formula	space group	case	method	remark	result
rocksalt yttrium(III) nitride	-	ruthenium substituting for yttrium, 25% Ru-doped	WC	-	theoretical E<sub>gap</sub> (HOMO-LUMO) 0.000 eV
CaMgPO4F	C2/c	neutral F vacancy, 32-atom cell	mBJ	-	theoretical E<sub>gap</sub> (HOMO-LUMO) 5.242 eV
orthorhombic Mg3 Mn1 O4	Cmmm	neutral magnesium monovacancy (site 2 of 2), 32-site supercell	HSE06 hybrid DFT	-	theoretical E<sub>gap</sub> (HOMO-LUMO) 2.139 eV; net spin magnetisation per cell 0.000 Bohr magnetons; largest on-site spin moment 4.538 Bohr magnetons
In3Ga2AlAs6	Pm	Bi substituting for As (site 4 of 6), 1 in 24	MS-B86bl	doubtful: the k-points may have missed a band edge, or a crossing of bands	theoretical E<sub>gap</sub> (HOMO-LUMO) 0.028 eV
hexagonal Ag1 S2 Ta1	P6<sub>3</sub>/mmc	neutral silver monovacancy, 32-site supercell	HSE06 hybrid DFT	-	theoretical E<sub>gap</sub> (HOMO-LUMO) 0.000 eV
monoclinic Mo3 S6 Se4 W2	Cm	neutral tungsten monovacancy (next to 3 S and 3 Se), 30-site supercell	r²SCAN+D3(BJ)	doubtful: the moment doesn't fit the electron count, so bands are partly filled on this k-mesh	theoretical E<sub>gap</sub> (HOMO-LUMO) 0.000 eV